| Crystal | Symmetry | Case | Theory | Cleavage energy [J/m2] |
|---|---|---|---|---|
| MoReS3Se | Pm | sheet, 1 layer | r2SCAN+D3(BJ) | 0.48 |
| CaCdBr4 | C2/m | sheet, 1 layer | CHGNet 0.3.0+D3(BJ) (machine-learned potential) | 0.17 |
| hexagonal NbSeTe | P63mc | free-standing 2D crystal, thickness 1 layer | PBE+D3(BJ) | 0.61 |
| Cu2WS2Se2 | Fmm2 | sheet, 2 layers | PBE+D3(BJ) | 0.45 |
| monoclinic TiSnS2Se2 | Pm | free-standing 2D crystal, thickness 1 layer | PBE+D3(BJ) | 0.37 |
| monoclinic SrBi2O4 | C2/m | free-standing 2D crystal, thickness 1 layer | PET-OMAD-S+D3(BJ) (machine-learned potential) | 0.69 |
| monoclinic ordered H2Mg0.5Cd0.5O2 | C2/m | free-standing 2D crystal, thickness 1 layer | PBEsol+D3(BJ) | 1.02 |
| monoclinic ordered Hf0.5Ti0.5AsBr | Pm | free-standing 2D crystal, 2-layer slab | MACE-MPA-0+D3(BJ) (machine-learned potential) | 0.52 |
| rhombohedral zinc gallium sulfide (ZnGa2S4) | R-3m | free-standing 2D crystal, thickness 1 layer | PET-OMAD-S+D3(BJ) (machine-learned potential) | 0.42 |
| In2GaSeS3 | P3m1 | sheet, 2 layers | r2SCAN+D3(BJ) | 0.29 |
| rhombohedral Bi2Se3 | R-3m | sheet, 2 layers | PBE+D3(BJ) | 0.41 |
| GeSb2Te4 | R3m | sheet, 1 layer | LDA | 0.32 |